Ni7Pt5 (space group C2/m) / r2SCAN / energy above the convex hull 38 meV/atom / cohesion energy 5.16 eV per atom / N(EF) 0.83 per eV per atom / band value of the electronic specific heat coefficient 23.4 mJ/(mol K²) / ρ 14.95 g/cc / formation energy E_f calculated with spin–orbit coupling (SOC) -0.075 eV per atom
Rh4Pd5Si4 (space group No. 87) / r2SCAN / energy above the convex hull 98 meV/atom / cohesion energy 5.30 eV per atom / N(EF) 0.54 per eV per atom / band value of the electronic specific heat coefficient 16.4 mJ/(mol K²) / ρ 9.75 g/cc
Y2ScMg (space group No. 44) / r2SCAN / energy above the convex hull 52 meV/atom / cohesion energy 3.50 eV per atom / N(EF) 1.10 per eV per atom / band value of the electronic specific heat coefficient 10.40 mJ/(mol K²) / ρ 3.62 g/cc
CaLa2As2 (space group No. 127) / r2SCAN+rVV10 / energy above the convex hull 11 meV/atom / cohesion energy 4.82 eV per atom / N(EF) 0.31 per eV per atom / band value of the electronic specific heat coefficient 3.60 mJ/(mol K²) / ρ 5.63 g/cc